Calculations on Li4MgZnSiGeO8 (Pm) with SevenNet-0 (machine-learned potential) yield a unit-cell volume of 174.1 Å³ and a number of formula units Z of 1.
Calculations on ZnSnO2 (P4mm) with rVV10 yield a unit cell volume of 69.54 Å³ and a number of formula units Z of 1.
With HISS+SOC, we obtain for Co2MoSi3 (P-4m2) a volume of the unit cell of 77.81 Å³ and a number of atoms in the cell of 6.
Calculations on NbS3-HP with r²SCAN+rVV10 yield a unit cell volume of 452.6 Å³ and a number of formula units Z of 6.
With r²SCAN, we obtain for CaPdGa (P21/c) a conventional cell volume (12 atoms) of 248.5 Å³.
With SCAN, we obtain for CdIn2S4 (Fd-3m) a cell volume V of 1291 Å³ and a number of atoms in the cell of 56.
With r²SCAN, we obtain for VRh2Zn (Pmmm) a conventional cell volume of 107.5 Å³ and a number of atoms in the cell of 8.
With r²SCAN, we obtain for Ti4Ta2O13 (P2/m) a unit cell volume of 482.6 Å³, a number of atoms in the cell of 38 and a volume per atom of 12.70 Å³.
With r²SCAN+U, we obtain for MgV3O4 (R3m) a unit cell volume (hexagonal axes) of 473.8 Å³, a number of atoms in the cell of 48 and a volume per atom of 9.870 Å³.
With r²SCAN, we obtain for rock-salt RbH (Fm-3m) a volume of the unit cell (Z = 4) of 216.5 Å³.
With GGA-PBE, we obtain for VSb2O5 (C2/c) a conventional cell volume (32 atoms) of 550.4 Å³ and a volume per atom of 17.20 Å³.
Calculations on Rb3Bi2F9 (P-3m1) with r²SCAN yield a volume of the conventional unit cell (Z = 1) of 308.1 Å³.
Calculations on ZrTiPdPtSi2 (I212121) with PET-OMat-S (machine-learned potential) yield a conventional cell volume (Z = 4) of 431.7 Å³.
Calculations on TaSiC2 (P63mc) with r²SCAN yield a cell volume of 98.29 Å³ and a number of atoms in the cell of 8.
Calculations on zinc blende CuBr with r²SCAN+D3(BJ) yield a conventional cell volume of 178.6 Å³, a number of atoms in the cell of 8 and a volume per atom of 22.32 Å³.
With rVV10, we obtain for Ta2Sn2S7Se (P3m1) a cell volume (12 atoms) of 265.8 Å³.
With r²SCAN+SOC, we obtain for KCa2InBr6 (R3) a unit-cell volume (hexagonal axes) of 1049 Å³, a number of formula units Z of 3 and a volume per atom of 34.96 Å³.
With HSE, we obtain for NiPt2Pd (P4/mmm) a cell volume V (4 atoms) of 57.13 Å³.
With GGA-PBE, we obtain for SrCaPd4As4 (C2/m) a cell volume (20 atoms) of 405.5 Å³.
Calculations on rhombohedral Bi with MS2 yield a conventional cell volume (hexagonal axes) of 204.2 Å³ and a number of atoms in the cell of 6.
With GGA-PBEsol, we obtain for Sc5SiS5 (C2/m) a cell volume V (22 atoms) of 418.8 Å³.
With PET-OMat-S (machine-learned potential), we obtain for Rb4PtPd (R-3m) a unit cell volume (hexagonal axes) of 792.8 Å³ and a number of atoms in the cell of 18.
With BEEF-vdW, we obtain for NbV4Co5 (P4/mmm) a unit cell volume of 122.5 Å³, a number of atoms in the cell of 10 and a volume per atom of 12.25 Å³.
Calculations on Pt2AgB (P-3m1) with SevenNet-0 (machine-learned potential) yield a cell volume (4 atoms) of 60.39 Å³ and a volume per atom of 15.10 Å³.
With TM, we obtain for cotunnite HfO2 (Pnma) a volume of the conventional unit cell of 117.4 Å³ and a number of formula units Z of 4.
With r²SCAN, we obtain for Pd3Te2 (Cmcm) a unit cell volume of 396.6 Å³, a number of formula units Z of 4 and a volume per atom of 19.83 Å³.
With GGA-PBEsol, we obtain for Rb2NiF6 (Fm-3m) a volume of the conventional unit cell (36 atoms) of 595.1 Å³ and a volume per atom of 16.53 Å³.
Calculations on NbPtSe4 (P2/m) with GFN1-xTB (tight binding) yield a unit cell volume of 109.3 Å³, a number of formula units Z of 1 and a volume per atom of 18.22 Å³.
Calculations on ordered LiCl0.5I0.5 (R-3m) with PET-OMat-S (machine-learned potential) yield a cell volume (hexagonal axes, 12 atoms) of 266.0 Å³.
With HSEsol, we obtain for KAg3S2 (P-3m1) a unit-cell volume (6 atoms) of 163.9 Å³.
With PET-MAD-S 1.6 (machine-learned potential), we obtain for Cs2RbWBr6 (Fm-3m) a cell volume V of 1528 Å³ and a number of formula units Z of 4.
With PET-MAD-S 1.6 (machine-learned potential), we obtain for Rh5B4 (P63/mmc) a unit cell volume of 193.7 Å³ and a number of atoms in the cell of 18.